{"compound": "monoclinic Ta4Ir5Ga", "space_group": "P2/m, monoclinic", "method": "DFT-r2SCAN", "unit-cell volume [Å³]": 311.0, "number of atoms in the cell": 20}
{"compound": "rhombohedral CdZnSe2", "space_group": "R3m, rhombohedral", "method": "SevenNet-l3i5+D3(BJ) (machine-learned potential)", "unit cell volume (hexagonal axes) [Å³]": 307.5, "number of atoms in the cell": 12}
{"compound": "YNiBC", "space_group": "P4/nmm", "method": "DFT-r2SCAN", "conventional cell volume [Å³]": 96.32, "number of formula units Z": 2}
{"compound": "triclinic Mg11Zn4TiS16", "space_group": "P1, triclinic", "method": "DFT-r2SCAN", "volume of the conventional unit cell [Å³]": 702.4, "number of formula units Z": 1, "volume per atom [Å³]": 21.95}
{"compound": "alpha-bismuth triborate", "space_group": "C2, monoclinic", "method": "LAK", "cell volume V [Å³]": 229.8, "number of formula units Z": 2, "volume per atom [Å³]": 11.49}
{"compound": "orthorhombic In3P2As", "space_group": "Imm2, orthorhombic", "method": "DFT-r2SCAN", "volume of the unit cell (12 atoms) [Å³]": 319.6}
{"compound": "SiAl2", "space_group": "P-3m1", "method": "MACE-MPA-0 (machine-learned potential)", "unit cell volume [Å³]": 46.54, "number of formula units Z": 1}
{"compound": "rhombohedral TiSn3S8", "space_group": "R-3m, rhombohedral", "method": "DFT-r2SCAN", "volume of the unit cell (hexagonal axes) [Å³]": 822.9, "number of formula units Z": 3}
{"compound": "monoclinic Bi2In2Te3S3", "space_group": "Pm, monoclinic", "method": "r2SCAN+rVV10", "conventional cell volume [Å³]": 289.0, "number of formula units Z": 1, "volume per atom [Å³]": 28.90}
{"compound": "cubic RbKZnTe", "space_group": "F-43m, cubic", "method": "DFT-PBEsol", "volume of the conventional unit cell (Z = 4) [Å³]": 572.6, "volume per atom [Å³]": 35.79}
{"compound": "tetragonal Rh8Sn", "space_group": "I4/mmm, tetragonal", "method": "PET-OMAD-S (machine-learned potential)", "unit cell volume [Å³]": 253.4, "number of atoms in the cell": 18}
{"compound": "cubic NiFeCr4S8", "space_group": "F-43m, cubic", "method": "DFT-PBEsol", "remark": "not the ground state", "volume of the unit cell (56 atoms) [Å³]": 883.2}